DFT results

r2SCAN+D4 predicts that AgAl3As2Se2 (P-4m2) has a volume of the unit cell of 188.0 Å³ and a number of atoms in the cell of 8.
r2SCAN gives cubic TiFe3 (Pm-3m) a conventional cell volume of 50.48 Å³ and a number of formula units Z of 1.
PBE gives orthorhombic Fe7Co4Si5 (Amm2) a unit cell volume (Z = 2) of 349.4 Å³.
r2SCAN predicts that orthorhombic Rb2ReOF4 (Cmcm) has a volume of the conventional unit cell (32 atoms) of 608.6 Å³.
r2SCAN predicts that orthorhombic CaCd(AsO4)(OH) (Pnnm) has a conventional cell volume (Z = 4) of 540.4 Å³.
SevenNet-0 (machine-learned potential) gives rhombohedral Ba2ZrSnO6 (R-3) a volume of the unit cell (hexagonal axes, 30 atoms) of 450.3 Å³.
HSE06 predicts that CsY2Br7 (Cmmm) has a unit cell volume of 730.0 Å³ and a number of formula units Z of 2.
PBE0 gives orthorhombic zirconium pyrophosphate (Pnnm) a unit cell volume (20 atoms) of 312.0 Å³.
MACE-MPA-0 (machine-learned potential) predicts that monoclinic Pt3NiGeSi3 (Pm) has a unit cell volume (Z = 1) of 119.6 Å³ and a volume per atom of 14.95 Å³.
r2SCAN+D3(BJ)-ATM predicts that monoclinic vanadium(II) chloride (C2/m) has a volume of the conventional unit cell (6 atoms) of 128.0 Å³.
r2SCAN+rVV10 predicts that tetragonal rubidium indium diselenide (I4/mcm) has a unit-cell volume of 477.0 Å³, a number of formula units Z of 4 and a volume per atom of 29.81 Å³.
r2SCAN gives tetragonal SiTa (I-4m2) a unit cell volume of 66.77 Å³, a number of formula units Z of 2 and a volume per atom of 16.69 Å³.
PBE gives hexagonal Ta6In5 (P63/mmc) a volume of the conventional unit cell of 442.2 Å³ and a number of atoms in the cell of 22.
PBEsol predicts that tetragonal V5Pd25Te8 (I4/m) has a unit-cell volume (Z = 2) of 1430 Å³.
r2SCAN predicts that Na4MnN3 (C2/c) has a volume of the conventional unit cell (Z = 4) of 479.4 Å³.
vdW-DF-cx predicts that trigonal lead dioxide (P-3m1) has a unit cell volume of 44.52 Å³, a number of atoms in the cell of 3 and a volume per atom of 14.84 Å³.